Computed values

| formula | space group | functional | result |
|---|---|---|---|
| hexagonal Mg3BN3 | - | optB88-vdW | unit cell volume 178.5 Å³; number of formula units Z 2; volume per atom 12.75 Å³ |
| cubic CsSbF6 | Fm-3m, #225 | DFT (r2SCAN) | unit cell volume (32 atoms) 938.9 Å³ |
| orthorhombic AgLi2NaO2 | Ibam, #72 | DFT (r2SCAN) | volume of the conventional unit cell (Z = 4) 276.0 Å³ |
| tetragonal PrCa2NaF8 | I4/mmm, #139 | r2SCAN+rVV10 | cell volume V (Z = 2) 329.8 Å³ |
| rhombohedral Zn3HgS4 | R3m, #160 | PET-OMat-S (machine-learned potential) | unit-cell volume (hexagonal axes) 521.9 Å³; number of formula units Z 3 |
| triclinic OsY11F36 | P1, #1 | DFT (r2SCAN) | cell volume (Z = 1) 548.6 Å³ |
| tetragonal Zn4CuIr | P4/mmm, #123 | PET-OMAD-S (machine-learned potential) | volume of the conventional unit cell 95.56 Å³; number of atoms in the cell 6 |
| hexagonal Na6CS | P-6m2, #187 | SevenNet-l3i5 (machine-learned potential) | unit cell volume (Z = 1) 170.0 Å³ |
| tetragonal TiBaO3 | P4mm, #99 | DFT (PBE) | cell volume V 66.61 Å³; number of formula units Z 1 |
| Hf2CuAl | Pmmm | BEEF-vdW | conventional cell volume 71.91 Å³; number of formula units Z 1; volume per atom 17.98 Å³ |
| orthorhombic ordered Mg0.25Hg0.75Se0.75Te0.25 | Pmm2, #25 | N12 | cell volume V 193.0 Å³; number of atoms in the cell 8 |
| Cs4RbAu4 | I4/m | DFT (r2SCAN) | unit-cell volume (Z = 2) 937.4 Å³; volume per atom 52.08 Å³ |